Cs2MgCdBr6 (space group Fm-3m)
functional: mBEEF
conventional cell volume: 1345 Å³
number of formula units Z: 4
volume per atom: 33.63 Å³

Rb2Cr3F9 (space group P1)
functional: r²SCAN+U
conventional cell volume: 207.5 Å³
number of atoms in the cell: 14
volume per atom: 14.82 Å³

TiMoIr3Co3 (space group P-4m2)
functional: PBEsol
conventional cell volume (8 atoms): 102.0 Å³

W2Al3 (space group I4/mmm)
functional: PBEsol
conventional cell volume (Z = 2): 152.2 Å³
volume per atom: 15.22 Å³

Mg2CdZnS4 (space group P3m1)
functional: PBEsol
conventional cell volume: 177.9 Å³
number of atoms in the cell: 8

Ga2B3P5 (space group Imm2)
functional: PET-OMAD-S (machine-learned potential)
conventional cell volume: 289.0 Å³
number of atoms in the cell: 20

tetragonal pentatungsten trisilicide
functional: r2SCAN
conventional cell volume: 456.3 Å³
number of atoms in the cell: 32

ScCrCo2Sb2 (space group Pmn2_1)
functional: r2SCAN
conventional cell volume (Z = 2): 213.4 Å³
volume per atom: 17.78 Å³

RbKNaRhH6 (space group P3m1)
functional: MS1
conventional cell volume (10 atoms): 174.8 Å³

cuprite-type silver(I) oxide
functional: r2SCAN
conventional cell volume: 107.4 Å³
number of formula units Z: 2

LiBO2 (lithium metaborate) (space group R-3m)
functional: r2SCAN
conventional cell volume (hexagonal axes, Z = 3): 122.6 Å³

SrMg5Ge3 (space group Cmcm)
functional: r2SCAN
conventional cell volume: 829.4 Å³
number of formula units Z: 4
volume per atom: 23.04 Å³